DFT results

- (010) orthorhombic Ga₂PdDy surface (space group Cmcm, no. 63), outermost layer Dy, subsurface 2 Ga: r2SCAN meta-GGA work function φ 3.47 eV
- 2H-WSe2 (space group P63/mmc), Re on W's site next to a vacancy of Se: HSE06 hybrid DFT (remark: the donor level of Re_W is probably too deep) binding energy of the complex (Re_W⁺¹ + V_Se⁰ -> (Re_W–V_Se)⁺¹, positive if bound) 0.00 eV, binding energy of the complex (Re_W⁰ + V_Se⁰ -> (Re_W–V_Se)⁰, positive if bound) 0.78 eV, binding energy of the complex (Re_W⁰ + V_Se⁻¹ -> (Re_W–V_Se)⁻¹, positive if bound) 0.93 eV
- orthorhombic ThLa₃N₄ (space group Cmmm, no. 65): r2SCAN meta-GGA plasma frequency ωp 3.89 eV, root mean square (RMS) electron velocity on the Fermi surface 7.12 ×10⁵ m/s, electrical resistivity times electron MFP 23.2 ×10⁻¹⁶ Ω m², ħω_p,min 3.80 eV, highest plasma frequency ωp in any direction 3.96 eV, product of bulk resistivity and mean free path (ρ0λ) along the optimal axis 22.3 ×10⁻¹⁶ Ω m²
- orthorhombic SnCu₆Ge (space group Pmm2, no. 25): r2SCAN meta-GGA spectral position of the reflectivity minimum 670 nm, reflectivity at the dip 49 %
- PtIn8O8 (space group Fm-3m), holes: r2SCAN + SOC (remark: The undoped crystal's own electrons and holes change the coefficient by 10 μV/K or more up to 10¹⁸ per cm³ at 900 K, and the second set's often at heavier doping and lower temperature too. Those values hang on the gap, and on giving electrons and holes the same relaxation time. r2SCAN usually makes a gap too narrow. HSE06 gives these bands a gap of 1.66 eV) (PF/τ)_max (300 K) 16 ×10¹⁰ W/(m K² s), (PF/τ)_max (600 K) 19 ×10¹⁰ W/(m K² s), (PF/τ)_max (900 K) 19 ×10¹⁰ W/(m K² s)
- orthorhombic MnMg₂PN₄ (space group Fmm2, no. 42): r2SCAN meta-GGA calculated band gap Eg 0.23 eV
- orthorhombic GaSc (space group Cmmm, no. 65): r2SCAN meta-GGA average interband dielectric loss factor ε″ over the 800–2500 nm band 28
- monoclinic NiCsC₃N₃S₃ (space group P2₁/c, no. 14), neutral N vacancy (site 2 of 3), 44-atom cell: r2SCAN+SOC calculated largest eigenvalue gap in the neighborhood of the Fermi level 0.365 eV, calculated electronic gap between occupied and empty levels 0.365 eV
- crystalline Mo₃Re/a-HfSiO₄, interfacial oxygen 2 nm⁻²: r2SCAN meta-GGA (remark: a learned potential made the glass; this method failed its lab check) eWF 4.347 eV
- monoclinic SnRb₂F₈ (space group C2/m, no. 12): r2SCAN meta-GGA 2p orbital population per F atom (occupied states) 5.5, VBM-referenced center of mass of the occupied F 2p partial DOS -1.25 eV
- tetragonal Ta₅LaN₄ (space group I4̄m2, no. 119): r2SCAN meta-GGA magnetic moment 0.00 μB/atom
- TaNbCrMn (space group P4mm): r2SCAN meta-GGA 5d orbital population per Ta atom (occupied states) 4.0, DOS-weighted average of E − EF over occupied Ta 5d states -2.43 eV, 4d orbital population per Nb atom (occupied states) 4.3, DOS-weighted average of E − EF over occupied Nb 4d states -2.37 eV, 3d orbital population per Cr atom (occupied states) 5.2, DOS-weighted average of E − EF over occupied Cr 3d states -1.60 eV
- rhombohedral MnCoN₂ (space group R3m, no. 160), double counting: fixed, bands: r2scan, kelvin: 600: r2SCAN+DMFT at 600 K with a fixed double counting, paramagnetic band gap of the paramagnetic state from DMFT 0.0 eV, largest long-lived local moment along one axis in paramagnetic DMFT 0.36 μB, largest instantaneous local magnetic moment along one axis from DMFT 1.93 μB
- rhombohedral cesium nitrate (space group R3m, no. 160): r2SCAN+rVV10 magnetic moment 0.00 μB/atom
- β-YF3-type gadolinium fluoride: HSE06 hybrid DFT ε∞ 2.57, optical index n 1.60, birefringence δ 0.036, sub-bandgap reflectance 0.054, electronic polarizability αe 4.12 Å³ per formula unit [lab value: refractive index = 1.598 (at 589 nm, greatest principal value)]
- triclinic CaUO₈Se₂ (space group P1̄, no. 2): r2SCAN meta-GGA hull distance 0.0 meV per atom, E_coh 5.11 eV atom⁻¹, volumetric mass density 5.08 g cm⁻³, heat of formation with spin-orbit effects included -2.174 eV atom⁻¹